DFT results

crystal, symmetry, theory, result
tetragonal AlVAsO6, P4_2nm, r2SCAN+U, "root mean square atomic displacement (Al, ∥ c, 298 K) 0.051 Å; rms vibrational amplitude of aluminum in a direction perpendicular to c at 298 K 0.058 Å; root mean square atomic displacement (V, ∥ c, 298 K) 0.047 Å; rms vibrational amplitude of vanadium in a direction perpendicular to c at 298 K 0.054 Å; root mean square atomic displacement (As, ∥ c, 298 K) 0.045 Å; rms vibrational amplitude of arsenic in a direction perpendicular to c at 298 K 0.049 Å"
monoclinic Er(SeO3)F, P2_1/c, r2SCAN, "square root of the a-axis mean-square displacement of O at 298 K 0.080 Å; root-mean-square displacement of oxygen atoms along b at 298 K 0.098 Å; root mean square atomic displacement (O, ∥ c, 298 K) 0.107 Å; square root of the a-axis mean-square displacement of F at 298 K 0.131 Å; root-mean-square displacement of fluorine atoms along b at 298 K 0.088 Å; root mean square atomic displacement (F, ∥ c, 298 K) 0.080 Å"
orthorhombic CoFeO(PO4), Pnma, r2SCAN+U, "square root of the a-axis mean-square displacement of Co at 298 K 0.086 Å; root-mean-square displacement of cobalt atoms along b at 298 K 0.066 Å; root mean square atomic displacement (Co, ∥ c, 298 K) 0.071 Å; square root of the a-axis mean-square displacement of Fe at 298 K 0.071 Å; root-mean-square displacement of iron atoms along b at 298 K 0.065 Å; root mean square atomic displacement (Fe, ∥ c, 298 K) 0.080 Å"
monoclinic Mg4W2O9, C2/c, r2SCAN+U, "square root of the a-axis mean-square displacement of Mg at 298 K 0.074 Å; root-mean-square displacement of magnesium atoms along b at 298 K 0.069 Å; root mean square atomic displacement (Mg, ∥ c, 298 K) 0.078 Å; square root of the a-axis mean-square displacement of W at 298 K 0.055 Å; root-mean-square displacement of tungsten atoms along b at 298 K 0.059 Å; root mean square atomic displacement (W, ∥ c, 298 K) 0.057 Å"
trigonal Mg2In2SeS4, P-3m1, r2SCAN+rVV10, "root mean square atomic displacement (S, ∥ c, 298 K) 0.114 Å; rms vibrational amplitude of sulfur in a direction perpendicular to c at 298 K 0.110 Å"
monoclinic bismuth sulfate, C2/c, r2SCAN, "square root of the a-axis mean-square displacement of Bi at 298 K 0.098 Å; root-mean-square displacement of bismuth atoms along b at 298 K 0.098 Å; root mean square atomic displacement (Bi, ∥ c, 298 K) 0.104 Å; square root of the a-axis mean-square displacement of S at 298 K 0.092 Å; root-mean-square displacement of sulfur atoms along b at 298 K 0.094 Å; root mean square atomic displacement (S, ∥ c, 298 K) 0.099 Å"
CaMg6NiO8, P4/mmm, r2SCAN+U, "root mean square atomic displacement (Ca, ∥ c, 298 K) 0.061 Å; rms vibrational amplitude of calcium in a direction perpendicular to c at 298 K 0.055 Å; root mean square atomic displacement (Mg, ∥ c, 298 K) 0.065 Å; rms vibrational amplitude of magnesium in a direction perpendicular to c at 298 K 0.070 Å; root mean square atomic displacement (Ni, ∥ c, 298 K) 0.064 Å; rms vibrational amplitude of nickel in a direction perpendicular to c at 298 K 0.063 Å"
BeSnP2, I-42d, r2SCAN, "root mean square atomic displacement (Be, ∥ c, 298 K) 0.091 Å; rms vibrational amplitude of beryllium in a direction perpendicular to c at 298 K 0.092 Å; root mean square atomic displacement (Sn, ∥ c, 298 K) 0.081 Å; rms vibrational amplitude of tin in a direction perpendicular to c at 298 K 0.080 Å; root mean square atomic displacement (P, ∥ c, 298 K) 0.080 Å; rms vibrational amplitude of phosphorus in a direction perpendicular to c at 298 K 0.080 Å"